At the PET-OMAD-S (machine-learned potential) level, rock-salt TaC shows a unit cell volume of 87.53 Å³ and a number of atoms in the cell of 8.
At the r2SCAN+D3(BJ)-ATM level, Sc2AsTe (P6_3/mmc) shows a unit cell volume (Z = 2) of 180.2 Å³ and a volume per atom of 22.52 Å³.
At the DFT-r2SCAN level, cubic antiperovskite Na3SeH shows a unit cell volume (Z = 1) of 91.03 Å³.
At the r2SCAN+U level, Co3PdF12 (C2/c) shows a cell volume V of 773.1 Å³ and a number of atoms in the cell of 64.
At the PET-MAD-S 1.6 (machine-learned potential) level, ZrSi4C5 (I-4) shows a volume of the unit cell (20 atoms) of 227.5 Å³.
At the MACE-MPA-0 (machine-learned potential) level, Ge2SiC3 (Cm) shows a volume of the unit cell of 145.1 Å³ and a number of atoms in the cell of 12.
At the DFT-r2SCAN level, BePH (P4/nmm) shows a unit cell volume (Z = 2) of 80.58 Å³.
According to DFT-r2SCAN, NbCrGe (P-62m) has a unit cell volume (Z = 3) of 139.8 Å³.
According to DFT-r2SCAN, BaAu11Al (C2/m) has a conventional cell volume (26 atoms) of 507.0 Å³ and a volume per atom of 19.50 Å³.
According to DFT-PBE, TiNbAlC (P63mc) has a unit cell volume of 114.2 Å³ and a number of atoms in the cell of 8.
At the r2SCAN+U level, NaLiCa2Mn2V4(PO4)6 (P1) shows a unit-cell volume of 451.2 Å³ and a number of formula units Z of 1.
At the DFT-r2SCAN level, ordered Na1.5Li0.5ZnS2 (Imm2) shows a unit-cell volume of 392.7 Å³, a number of atoms in the cell of 20 and a volume per atom of 19.64 Å³.
According to PET-OMat-S (machine-learned potential), cubic inverse perovskite Ca3GeO has a unit cell volume of 106.5 Å³ and a number of atoms in the cell of 5.
At the DFT-r2SCAN level, MgPtCuIn (F-43m) shows a unit cell volume (Z = 4) of 259.7 Å³.
According to DFT-r2SCAN, cubic ZnO2 has a unit-cell volume (12 atoms) of 115.7 Å³.
At the DFT-HSE06 level, BaZrPb2O6 (P4mm) shows a unit cell volume of 150.4 Å³, a number of atoms in the cell of 10 and a volume per atom of 15.04 Å³.
According to Tersoff (force field), Si3Ge5 (P-43m) has a volume of the unit cell of 172.8 Å³ and a number of formula units Z of 1.
According to DFT-PBEsol, Mo2CSi (Pmm2) has a unit cell volume of 50.45 Å³ and a number of formula units Z of 1.
According to HISS, Na2MnSnCl6 (R3) has a volume of the conventional unit cell (hexagonal axes) of 770.0 Å³ and a number of atoms in the cell of 30.
At the DFT-r2SCAN level, Ga2Nb3O8 (P6_3mc) shows a unit cell volume of 293.5 Å³ and a number of formula units Z of 2.
At the PBE+D3 level, Ba3SrHg2Bi4 (Cm) shows a unit cell volume of 794.5 Å³ and a number of formula units Z of 2.
At the PET-OMat-S (machine-learned potential) level, PtCo5Si3 (Amm2) shows a volume of the unit cell (18 atoms) of 216.4 Å³ and a volume per atom of 12.02 Å³.
At the DFT-r2SCAN level, TlInP2 (R3m) shows a unit cell volume (hexagonal axes, 12 atoms) of 319.9 Å³ and a volume per atom of 26.66 Å³.
At the MS-B86bl level, NbMoN (P4/nmm) shows a volume of the unit cell of 74.34 Å³, a number of atoms in the cell of 6 and a volume per atom of 12.39 Å³.
At the r2SCAN+D3(BJ) level, CdPbSeTe (P3m1) shows a cell volume V of 270.6 Å³ and a number of formula units Z of 2.
At the DFT-HSE06 level, Sr3Hf2O7 (Cmc21) shows a cell volume V (48 atoms) of 699.4 Å³.
At the DFT-PBEsol level, VN (P63/mmc) shows a unit-cell volume of 33.40 Å³ and a number of formula units Z of 2.
At the DFT-PBEsol level, HgZnSe2 (P3m1) shows a volume of the conventional unit cell of 102.3 Å³, a number of formula units Z of 1 and a volume per atom of 25.58 Å³.
According to PET-OMat-S (machine-learned potential), V6CuAg3 (Amm2) has a unit-cell volume (Z = 2) of 293.5 Å³.
According to DFT-PBEsol, Pb3Ge5 (Pm) has a volume of the unit cell of 465.9 Å³ and a number of atoms in the cell of 16.
At the DFT-r2SCAN level, Fe3AlSi2 (P-3m1) shows a conventional cell volume of 62.76 Å³, a number of formula units Z of 1 and a volume per atom of 10.46 Å³.
According to optB88-vdW, InSeCl (P3m1) has a cell volume of 81.02 Å³ and a number of formula units Z of 1.